Simulation summary

In2TiO5 (Pnma), In vacancy, site 4c at 0.1 0.25 0.08 / r2SCAN with HSE06 band edges (remark: further charges may be stable) / unpaired electrons (charge +3) 0.00 / unpaired electrons (charge +2) 1 / unpaired electrons (charge +1) 2 / unpaired electrons (charge -1) 0.00 / unpaired electrons (charge -3) 0.00
KTlCaCl₄ (I4mm) / r2SCAN+rVV10 / energy above hull 65 meV/atom / cohesive energy 3.70 eV/atom / density 3.24 g/cm³ / formation energy with spin-orbit coupling -2.136 eV/atom
Sn3Te4 (R-3m), (10-11) surface, ending in Te over Sn and Te / r2SCAN+rVV10 / work function 4.87 eV
ErCu2In (Fm-3m), (111) surface / PBEsol / surface energy 1.51 J/m2
CaScCF (P4/nmm) / r²SCAN / formation energy -1.72 eV/atom
AgPdSe₃ (C2/m) / r²SCAN / unscreened plasma energy of free electrons 2.72 eV / least unscreened plasma energy over polarisations 1.22 eV / lowest plasmon 15.17 eV / plasmonic quality −ε1/ε2 at 633 nm 0.16 / sunlight absorbed by an opaque piece 50 % / daylight through a 10 nm film 36 %
Sr₂ScPaO₆ (P2₁/c) / HSE06 / theoretical band gap 5.43 eV
ZnS₂O₆·6H₂O (P1̄) / r2SCAN+rVV10 / mean Bader basin volume (Zn) 8.6 Å³ / mean Bader basin volume (H) 1.9 Å³ / mean Bader basin volume (S) 5.6 Å³ / mean Bader basin volume (O) 18.2 Å³
CdFeSn(PO4)3 (R3c) / r2SCAN+U / sizes of spin moments (with spin-orbit coupling, Fe) 4.04 μB
BaAl₂Ge₂ (Pnma), electron carriers / r2SCAN + SOC (remark: The undoped crystal's own electrons and holes change the coefficient by 10 μV/K or more up to 10²⁰ per cm³ at 300 K, up to 10²⁰ at 600 K and up to 10²⁰ at 900 K, and the second set's often at heavier doping and lower temperature too. Those values hang on the overlap, and on giving electrons and holes the same relaxation time. r2SCAN can close a real gap. HSE06 gives these bands no gap) / Seebeck coefficient at 300 K (doping 1e+18 per cm³) -8 μV/K / Seebeck coefficient at 300 K (doping 1e+19 per cm³) -11 μV/K / Seebeck coefficient at 300 K (doping 1e+20 per cm³) -42 μV/K / Seebeck coefficient at 300 K (doping 1e+21 per cm³) -17 μV/K
rutile SnO₂, Al_{Sn}–Zn_{Sn} pair / HSE06 (remark: the host may rearrange around Al_Sn–Zn_Sn(0)) / binding energy (positive if they attract) (Al_Sn(0) + Zn_Sn(0) → Al_Sn–Zn_Sn(0)) 1.25 eV
RbNa₂MnCl₆ (P1) / HSE06 / theoretical band gap 1.72 eV
Ac₂MgCrO₆ (P2₁/c) / r2SCAN+U / formation energy -3.23 eV/atom
SrCd₂F₆ (P3̄1m) / vdW-DF-cx / hole mass (harmonic mean over directions) 3.402 m_e / shear modulus (Hill average) 17.18 GPa / Young's modulus (Hill average) 47.40 GPa / elastic constant C11 110.5 GPa / elastic constant C12 74.46 GPa
CeHf₃N₄ (R3̄m) / r²SCAN / formation energy -1.89 eV/atom
Zr₆GaTe₂ (P6̄2m) / r²SCAN / shear modulus 48 GPa / Young's modulus 127 GPa